Simulation summary

| Compound | Space group | Theory | Result |
|---|---|---|---|
| N3ScY2 | P-3m1 | Boltzmann equation in the hybrid HSE06 | relative coherence contribution to the lattice thermal conductivity at 300 K (BTE, HSE06) 3.81 %; highest-to-lowest directional ratio of lattice thermal conductivity κ_l at 300 K obtained by solving the BTE with HSE06 1.06; HSE06-BTE phonon thermal conductivity at 300 K, minimised over all directions 11.95 W m-1 K-1; phonon ⟨Γ/ω⟩ at 300 K (HSE06, BTE) 2.02 %; average κ_L at 300 K (HSE06, BTE) 12.47 W m-1 K-1; κ_l,avg (HSE06, T = 300 K, grain size 50 nm) 7.8 W m-1 K-1 |
| SrZnO2 (strontium zincate) | Pnma | Boltzmann equation in the hybrid HSE06 | relative coherence contribution to the lattice thermal conductivity at 300 K (BTE, HSE06) 6.63 %; maximum-to-minimum directional phonon thermal conductivity ratio at 300 K from HSE06 1.62; smallest eigenvalue of the HSE06 κ_l tensor at 300 K 3.83 W m-1 K-1; mean phonon Γ/ω (HSE06, 300 K) 2.8 %; average κ_L at 300 K (HSE06, BTE) 4.98 W m-1 K-1 |
| AlN3Sr3 | P6_3/m | Boltzmann equation in the hybrid HSE06 | relative coherence contribution to the lattice thermal conductivity at 300 K (BTE, HSE06) 4.77 %; highest-to-lowest directional ratio of lattice thermal conductivity κ_l at 300 K obtained by solving the BTE with HSE06 1.69; HSE06-BTE phonon thermal conductivity at 300 K, minimised over all directions 3.89 W m-1 K-1; phonon ⟨Γ/ω⟩ at 300 K (HSE06, BTE) 2.12 %; directionally averaged HSE06 κ_L at 300 K 4.78 W m-1 K-1 |